With DFT-HSE06, we obtain for Cl7Cs4U in No. 12 a theoretical Eg^dir of 2.82 eV.